DFT-r2SCAN predicts that Cu2Cs3I [P4/mmm] has a cell volume (6 atoms) of 261.7 Å³.

DFT-r2SCAN predicts that W4Ta [I4/m] has a cell volume of 162.5 Å³ and a number of formula units Z of 2.

r²SCAN-L gives Zn4CdS2Se3 [I-4m2] a cell volume of 452.7 Å³, a number of formula units Z of 2 and a volume per atom of 22.63 Å³.

PET-OMat-S (machine-learned potential) predicts that CrVSi2 [P21] has a cell volume of 101.8 Å³ and a number of formula units Z of 2.

DFT-r2SCAN predicts that Ni2UGe2 [I4/mmm] (remark: doubtful) has a cell volume (Z = 2) of 161.2 Å³.

r²SCAN+rVV10+SOC predicts that SnHgCuAgTe4 [I-4] has a cell volume of 502.1 Å³, a number of formula units Z of 2 and a volume per atom of 31.38 Å³.

DFT-r2SCAN gives face-centered cubic gold a cell volume (4 atoms) of 71.06 Å³.

DFT-r2SCAN gives Al3In2Sb5 [R3m] a cell volume (hexagonal axes) of 949.6 Å³ and a number of atoms in the cell of 30.

DFT-r2SCAN predicts that VGe3O8 [Immm] has a cell volume of 227.3 Å³ and a number of formula units Z of 2.

BEEF-vdW gives RhCoNb6 [Pm-3] a cell volume of 135.0 Å³, a number of atoms in the cell of 8 and a volume per atom of 16.87 Å³.

HISS predicts that TaNb5C3 [Cm] has a cell volume of 246.5 Å³, a number of atoms in the cell of 18 and a volume per atom of 13.69 Å³.

DFT-PBEsol gives rhombohedral sodium niobium oxide [R3c] a cell volume (hexagonal axes) of 357.9 Å³ and a number of formula units Z of 6.